Computed values

Ru₆Cu₃Sb₈ in P-3m1, trigonal
functional: r²SCAN
Ru 4d partial density of states at the Fermi level per eV per Ru atom: 0.81
Cu 3d partial density of states at the Fermi level per eV per Cu atom: 0.29
Sb 5s partial density of states at the Fermi level per eV per Sb atom: 0.048
Sb 5p partial density of states at the Fermi level per eV per Sb atom: 0.20

Mg₆Ag₃Ga in P2₁/m, monoclinic
functional: r²SCAN
Ag 4d partial density of states at the Fermi level per eV per Ag atom: 0.024
Ga 4s partial density of states at the Fermi level per eV per Ga atom: 0.077
Ga 4p partial density of states at the Fermi level per eV per Ga atom: 0.51

Ti₄W₂Ge₅ in Ibam, orthorhombic
functional: r²SCAN
Ti 3d partial density of states at the Fermi level per eV per Ti atom: 0.92
W 5d partial density of states at the Fermi level per eV per W atom: 0.51
Ge 4s partial density of states at the Fermi level per eV per Ge atom: 0.010
Ge 4p partial density of states at the Fermi level per eV per Ge atom: 0.078

Hf₃Ir₆Si₅ in Pmmn, orthorhombic
functional: r²SCAN
Hf 5d partial density of states at the Fermi level per eV per Hf atom: 0.36
Ir 5d partial density of states at the Fermi level per eV per Ir atom: 0.23
Si 3p partial density of states at the Fermi level per eV per Si atom: 0.13

Mg₄TiTa₃N₈ in R-3m, rhombohedral
functional: r²SCAN
Ti 3d partial density of states at the Fermi level per eV per Ti atom: 0.94
Ta 5d partial density of states at the Fermi level per eV per Ta atom: 0.64
N 2p partial density of states at the Fermi level per eV per N atom: 0.12

Sr₂Al₃ in Fdd2, orthorhombic
functional: r²SCAN
Sr 4d partial density of states at the Fermi level per eV per Sr atom: 0.63
Al 3p partial density of states at the Fermi level per eV per Al atom: 0.55

V₄MoS₈ in P6₃/mmc, hexagonal
functional: r²SCAN
Mo 4d partial density of states at the Fermi level per eV per Mo atom: 0.30
V 3d partial density of states at the Fermi level per eV per V atom: 0.092
S 3p partial density of states at the Fermi level per eV per S atom: 0.021

In₄Sn₃Bi₂ in C2/m, monoclinic
functional: r2SCAN+rVV10
In 5s partial density of states at the Fermi level per eV per In atom: 0.12
In 5p partial density of states at the Fermi level per eV per In atom: 0.31
Sn 5s partial density of states at the Fermi level per eV per Sn atom: 0.083
Sn 5p partial density of states at the Fermi level per eV per Sn atom: 0.39
Bi 6s partial density of states at the Fermi level per eV per Bi atom: 0.047
Bi 6p partial density of states at the Fermi level per eV per Bi atom: 0.50

Ba5Rh3N3 in P-62m
functional: r²SCAN
Ba 5d partial density of states at the Fermi level per eV per Ba atom: 0.53
Rh 4d partial density of states at the Fermi level per eV per Rh atom: 0.38
N 2p partial density of states at the Fermi level per eV per N atom: 0.18

Ba2RhSn6 in P-3m1
functional: r²SCAN
Ba 5d partial density of states at the Fermi level per eV per Ba atom: 0.25
Rh 4d partial density of states at the Fermi level per eV per Rh atom: 0.45
Sn 5s partial density of states at the Fermi level per eV per Sn atom: 0.058
Sn 5p partial density of states at the Fermi level per eV per Sn atom: 0.33

Y₂Ni₃IrP₄ in P-4m2, tetragonal
functional: r²SCAN
Y 4d partial density of states at the Fermi level per eV per Y atom: 0.34
Ni 3d partial density of states at the Fermi level per eV per Ni atom: 0.45
Ir 5d partial density of states at the Fermi level per eV per Ir atom: 0.90
P 3p partial density of states at the Fermi level per eV per P atom: 0.22

CsPuVS₄ in P2₁/m, monoclinic
functional: r2SCAN+rVV10
Pu 6d partial density of states at the Fermi level per eV per Pu atom: 0.11
Pu 5f partial density of states at the Fermi level per eV per Pu atom: 0.75
V 3d partial density of states at the Fermi level per eV per V atom: 0.95
S 3p partial density of states at the Fermi level per eV per S atom: 0.092

ZrTaGaC in P-6m2, hexagonal
functional: r²SCAN
Zr 4d partial density of states at the Fermi level per eV per Zr atom: 0.67
Ta 5d partial density of states at the Fermi level per eV per Ta atom: 0.41
Ga 4s partial density of states at the Fermi level per eV per Ga atom: 0.014
Ga 4p partial density of states at the Fermi level per eV per Ga atom: 0.18
C 2p partial density of states at the Fermi level per eV per C atom: 0.047

V₂Ni₈Pd in P-1, triclinic
functional: r²SCAN
V 3d partial density of states at the Fermi level per eV per V atom: 0.92
Ni 3d partial density of states at the Fermi level per eV per Ni atom: 0.75
Pd 4d partial density of states at the Fermi level per eV per Pd atom: 0.49

NiMn₂Se₃ in P2₁/m, monoclinic
functional: r2SCAN+rVV10
Ni 3d partial density of states at the Fermi level per eV per Ni atom: 0.81
Mn 3d partial density of states at the Fermi level per eV per Mn atom: 0.17
Se 4p partial density of states at the Fermi level per eV per Se atom: 0.30

PaUS₄ in I4₁/amd, tetragonal
functional: r²SCAN
Pa 6d partial density of states at the Fermi level per eV per Pa atom: 0.044
Pa 5f partial density of states at the Fermi level per eV per Pa atom: 1.28
U 6d partial density of states at the Fermi level per eV per U atom: 0.076
U 5f partial density of states at the Fermi level per eV per U atom: 1.84
S 3p partial density of states at the Fermi level per eV per S atom: 0.035

Hf₂CuZn₃ in Fmmm, orthorhombic
functional: r²SCAN
Hf 5d partial density of states at the Fermi level per eV per Hf atom: 1.39
Cu 3d partial density of states at the Fermi level per eV per Cu atom: 0.19
Zn 3d partial density of states at the Fermi level per eV per Zn atom: 0.023

Tl₃Ba₂NpTe₆ in C2/m, monoclinic
functional: r2SCAN+rVV10
Tl 6s partial density of states at the Fermi level per eV per Tl atom: 0.34
Tl 6p partial density of states at the Fermi level per eV per Tl atom: 0.045
Ba 5d partial density of states at the Fermi level per eV per Ba atom: 0.15
Np 6d partial density of states at the Fermi level per eV per Np atom: 0.12
Np 5f partial density of states at the Fermi level per eV per Np atom: 0.95
Te 5s partial density of states at the Fermi level per eV per Te atom: 0.008

Sc5Co2Au in I4/mcm
functional: r²SCAN
Sc 3d partial density of states at the Fermi level per eV per Sc atom: 0.64
Co 3d partial density of states at the Fermi level per eV per Co atom: 0.35
Au 5d partial density of states at the Fermi level per eV per Au atom: 0.052

Nb₁₅Mo in Cmmm, orthorhombic
functional: r²SCAN
Nb 4d partial density of states at the Fermi level per eV per Nb atom: 1.14
Mo 4d partial density of states at the Fermi level per eV per Mo atom: 0.76

Sc₄CoNi in C2/c, monoclinic
functional: r²SCAN
Sc 3d partial density of states at the Fermi level per eV per Sc atom: 0.77
Co 3d partial density of states at the Fermi level per eV per Co atom: 0.28
Ni 3d partial density of states at the Fermi level per eV per Ni atom: 0.29

ScZnGaSn in Pmmm, orthorhombic
functional: r²SCAN
Sc 3d partial density of states at the Fermi level per eV per Sc atom: 0.67
Zn 3d partial density of states at the Fermi level per eV per Zn atom: 0.010
Ga 4s partial density of states at the Fermi level per eV per Ga atom: 0.12
Ga 4p partial density of states at the Fermi level per eV per Ga atom: 0.26
Sn 5s partial density of states at the Fermi level per eV per Sn atom: 0.059
Sn 5p partial density of states at the Fermi level per eV per Sn atom: 0.30

Ti₅PtSb₂ in I4/mcm, tetragonal
functional: r²SCAN
Ti 3d partial density of states at the Fermi level per eV per Ti atom: 1.06
Pt 5d partial density of states at the Fermi level per eV per Pt atom: 0.19
Sb 5s partial density of states at the Fermi level per eV per Sb atom: 0.008
Sb 5p partial density of states at the Fermi level per eV per Sb atom: 0.064

ZrNiIrSn in F-43m, cubic
functional: r²SCAN
Zr 4d partial density of states at the Fermi level per eV per Zr atom: 0.66
Ni 3d partial density of states at the Fermi level per eV per Ni atom: 1.15
Ir 5d partial density of states at the Fermi level per eV per Ir atom: 0.52
Sn 5s partial density of states at the Fermi level per eV per Sn atom: 0.039
Sn 5p partial density of states at the Fermi level per eV per Sn atom: 0.36

Zr₂TiZnN in P4/mmm, tetragonal
functional: r²SCAN
Zr 4d partial density of states at the Fermi level per eV per Zr atom: 0.59
Ti 3d partial density of states at the Fermi level per eV per Ti atom: 0.63
Zn 3d partial density of states at the Fermi level per eV per Zn atom: 0.017
N 2p partial density of states at the Fermi level per eV per N atom: 0.038

Pd₂AgAu in R3m, rhombohedral
functional: r²SCAN
Pd 4d partial density of states at the Fermi level per eV per Pd atom: 1.15
Ag 4d partial density of states at the Fermi level per eV per Ag atom: 0.044
Au 5d partial density of states at the Fermi level per eV per Au atom: 0.083

La₂Pt₁₅Au₂ in R-3m, rhombohedral
functional: r²SCAN
La 5d partial density of states at the Fermi level per eV per La atom: 0.21
La 4f partial density of states at the Fermi level per eV per La atom: 0.051
Pt 5d partial density of states at the Fermi level per eV per Pt atom: 0.71
Au 5d partial density of states at the Fermi level per eV per Au atom: 0.16

La₄Ni₂Hg₃ in P2/m, monoclinic
functional: r²SCAN
La 5d partial density of states at the Fermi level per eV per La atom: 0.91
La 4f partial density of states at the Fermi level per eV per La atom: 0.11
Ni 3d partial density of states at the Fermi level per eV per Ni atom: 0.26
Hg 5d partial density of states at the Fermi level per eV per Hg atom: 0.022

La2MnPd3Sn4 in P-4m2
functional: r²SCAN
La 5d partial density of states at the Fermi level per eV per La atom: 0.53
La 4f partial density of states at the Fermi level per eV per La atom: 0.087
Mn 3d partial density of states at the Fermi level per eV per Mn atom: 0.39
Pd 4d partial density of states at the Fermi level per eV per Pd atom: 0.20
Sn 5s partial density of states at the Fermi level per eV per Sn atom: 0.044
Sn 5p partial density of states at the Fermi level per eV per Sn atom: 0.34

La₃Ni₇Si₄ in C2/m, monoclinic
functional: r²SCAN
La 5d partial density of states at the Fermi level per eV per La atom: 0.79
La 4f partial density of states at the Fermi level per eV per La atom: 0.080
Ni 3d partial density of states at the Fermi level per eV per Ni atom: 0.67
Si 3p partial density of states at the Fermi level per eV per Si atom: 0.50

Pt4Zn5Ga2 in P2/m
functional: r²SCAN
Pt 5d partial density of states at the Fermi level per eV per Pt atom: 0.19
Zn 3d partial density of states at the Fermi level per eV per Zn atom: 0.007
Ga 4s partial density of states at the Fermi level per eV per Ga atom: 0.044
Ga 4p partial density of states at the Fermi level per eV per Ga atom: 0.30

CaAgSn₂ in Cmcm, orthorhombic
functional: r²SCAN
Ca 3d partial density of states at the Fermi level per eV per Ca atom: 0.35
Ag 4d partial density of states at the Fermi level per eV per Ag atom: 0.064
Sn 5s partial density of states at the Fermi level per eV per Sn atom: 0.062
Sn 5p partial density of states at the Fermi level per eV per Sn atom: 0.38